DFT results

formula, space group, system, method, remark, result
AgGaS0.75Se1.25, I-42d, random substitutional alloy, r²SCAN, -, volume 24 Å³ per atom
Sn2As2Te5, P-3m1, hole carriers, r2SCAN + spin-orbit coupling, "The undoped crystal's own electrons and holes change the coefficient by 10 μV/K or more up to 10¹⁹ per cm³ at 300 K, up to 10²⁰ at 600 K and up to 10²⁰ at 900 K, and the second set's often at heavier doping and lower temperature too. Those values hang on the gap, and on giving electrons and holes the same relaxation time. r2SCAN usually makes a gap too narrow", highest power factor over relaxation time (300 K) 25 ×10¹⁰ W/(m K² s); highest power factor over relaxation time (600 K) 43 ×10¹⁰ W/(m K² s)
Ti-Zn-Pb compound TiZnPb2, P4/mmm, -, HSE03, -, volume 22 Å³ per atom
FeCoAu2, P4mm, -, r²SCAN, -, largest atomic moment 3.16 μB; size of the spin polarisation at Fermi level 15 %
SrHg2O2Cl2, P21/c, "nitrogen on the oxygen site (N_O), site 4e at 0.33 0.08 1.0", r2SCAN with HSE06 band edges, -, emission width at 300 K (hole capture at charge -1) 0.51 eV
potassium calcium mercury bromide (K2CaHgBr6), R3, -, r2SCAN+rVV10, -, mean electron mass 0.64 electron masses
sodium lanthanum technetium oxide (NaLaTc2O8), I-4, -, r²SCAN, -, electron mass (in the ab plane) 1.7 m_e; electron mass (along c) 7.8 m_e
Po3TeO8, Ia-3, -, HSE, -, volume 15 Å³ per atom
ordered Ga0.5Al0.5Sb, I-42d, -, HSE, -, calculated band gap 1.4 eV
Sr2SeTe, R3m, -, PET-OMAD-S (machine-learned potential), -, energy of formation -1.8 eV per atom
La-Co-Ir compound La6CoIr2, P21/c, -, r²SCAN, -, states at the Fermi level per eV per atom of its element (La 5d) 1.08; states at the Fermi level per eV per atom of its element (La 4f) 0.096; states at the Fermi level per eV per atom of its element (Co 3d) 0.38; states at the Fermi level per eV per atom of its element (Ir 5d) 0.20
RuSbS, P21/c, -, HSE06 + spin-orbit coupling, -, undoped conductivity over relaxation time (900 K) 0.0012 ×10¹⁸ per Ω m s